{"compound": "Au₂GeBi", "space_group": "#166", "method": "DFT-r2SCAN", "Fermi-level density of states g(EF) in the presence of SOC [per eV per atom]": 0.42}